Calculated properties

| Formula | Space group | Case | Method | Remark | Result |
|---|---|---|---|---|---|
| Ti₄C₅ | I4/m | - | PET-OMat-S (machine-learned potential) | without LO-TO splitting | maximum zone-center phonon frequency (no LO-TO splitting) 582 cm⁻¹ |
| rutile-type RuO₂ | - | - | r2SCAN+SOC | - | N(E) within ~0.2 eV of EF 0.499 states/eV per atom |
| chalcopyrite CuAlS₂ | - | S-on-Al antisite defect, in the growth that favours it most | r2SCAN with HSE06 band edges | - | energy of formation for net charge -3 with the electron chemical potential at the VBM 7.86 eV |
| In4SnS8 | R3m | - | r²SCAN | - | energy above the convex hull 19 meV per atom; atomisation energy per atom 3.49 eV atom⁻¹; crystallographic density Dx 4.48 g/cm^3; formation energy with SOC -0.682 eV atom⁻¹ |